First-principles data

formula  symmetry  theory  mean Mg Bader volume [Å^3]  mean In Bader volume [Å^3]  mean Sn Bader volume [Å^3]
Mg2In3Sn3  Pmmm  DFT (r2SCAN)  8.5  27.5  33.5